Calculated properties

Task: estimate the rVV10 result for a 2D form of BaC2F2O6Pb2 (space group No. 166) (1 ML).
Answer: cleavage energy 0.56 J/m2

Task: estimate the r²SCAN result for MnGa2TeS3 (space group P1).
Answer: hole mass (at 13° from c) 0.95 m_e, hole mass (at 24° from the normal to the ac plane) 4.7 m_e and hole mass (at 7° from the normal to the bc plane) 11 m_e